r2SCAN, of the electrons alone, at long wavelengths run on Rb2PtS2 (Immm) finished: double refraction = 0.784, refractive index = 2.231
r2SCAN, of the electrons alone run on cubic K3CuI4 (I-43m, No. 217) finished: double refraction = 0.000, refractive index = 1.875
HSE06, of the electrons alone, at long wavelengths run on monoclinic zinc tungsten oxide finished: double refraction = 0.142, refractive index = 2.110; vs expt.: refractive index = 2.19 (single crystal, at 633 nm)
HSE06, of the electrons alone, at long wavelengths run on hexagonal BaHgO2 (P63/mmc, No. 194) finished: double refraction = 0.289, refractive index = 1.809
r2SCAN, of the electrons alone, at long wavelengths run on monoclinic YBi2O3Cl3 (P21/m, No. 11) finished: double refraction = 0.216, refractive index = 2.197
r2SCAN, of the electrons alone, at long wavelengths run on orthorhombic SnBrF (Cmce, No. 64) finished: double refraction = 0.243, refractive index = 2.172
r2SCAN, of the electrons alone, at long wavelengths run on trigonal AgBiCdSe3 (P3m1, No. 156) finished: double refraction = 0.219, refractive index = 4.002
r2SCAN, of the electrons alone, at long wavelengths run on trigonal LaCuTe2 (P3m1, No. 156) finished: double refraction = 0.005, refractive index = 3.241
r2SCAN, of the electrons alone, at long wavelengths run on monoclinic NaB2F7 (C2/c, No. 15) finished: double refraction = 0.018, refractive index = 1.284
HSE06, of the electrons alone, at long wavelengths run on PbLaO2Br (Cmcm) finished: double refraction = 0.103, refractive index = 2.120
r2SCAN, of the electrons alone run on CsCl-type thallium monoiodide finished: double refraction = 0.000, refractive index = 2.542; vs expt.: refractive index = 2.78 (cubic, at 589 nm)
r2SCAN, of the electrons alone run on InGaS2 (P-1) finished: double refraction = 0.556, refractive index = 2.723